Ba3 Bi1 O9 Pu2 (#8)
functional: r2SCAN+U
magnetic moment: 0.00 Bohr magnetons per atom

As2 Na1 O6 Rb1 (#15)
functional: r2SCAN shifted to the HSE06 gap
direct absorption edge (α = 1 μm⁻¹): 5.49 eV
theoretical blueshift of the absorption onset from the bandgap: 0.51 eV
direct absorption edge (α = 10 μm⁻¹): 6.17 eV
absorption coefficient at 589 nm from direct transitions: 0.00 per μm
η_max of an ideal 0.5 μm thick solar cell (direct transitions only): 0.0 %

CsSbTe2 (R3m), +3.6% shear strain between [0001] and [11-20]
functional: HSE06
theoretical band-gap energy: 1.08 eV

Ba1 Li1 P2 Sc1 (#119)
functional: PBEsol
effective mass of electrons: 0.35 m_e

TmZnGa (P63/mmc)
functional: r2SCAN
Re ε_r at 633 nm wavelength: -6.8
ε″(633 nm): 14

HfNb2N (P4/nmm), (100) surface, 9.7 Å film
functional: optB88-vdW
work function Φ: 3.80 eV

Tb(OH)2Cl (P21/m)
functional: r2SCAN
static ε_r: 9.8

Cu1 S7 Si1 Y3 (#173), holes
functional: r2SCAN + spin-orbit coupling
Seebeck coefficient S at T = 300 K and doping concentration 1e+18 cm⁻³: 580 μV K⁻¹
Seebeck coefficient S at T = 300 K and doping concentration 1e+19 cm⁻³: 383 μV K⁻¹
Seebeck coefficient S at T = 300 K and doping concentration 1e+20 cm⁻³: 196 μV K⁻¹
Seebeck coefficient S at T = 300 K and doping concentration 1e+21 cm⁻³: 55 μV K⁻¹

S2 Sn1 (#227), substitutional Nd on the Sn site, in the growth limit that most favours this defect
functional: r2SCAN with HSE06 band edges
remark: further charges may be stable
formation energy at the VBM for charge state +1: 1.85 eV
formation energy at the VBM for charge state -1: 2.86 eV

Li5Si3B12 (I-4m2)
functional: r2SCAN
ΔH_f: -0.16 eV atom⁻¹

Ge1 Mg2 Rh5 Si2 (#127)
functional: r2SCAN
R(450 nm): 48 %
R(550 nm): 53 %
R(633 nm): 54 %
R(650 nm): 54 %

CrVCl4 (C2/c)
functional: r2SCAN+U
magnetic moment: 0.00 Bohr magnetons per atom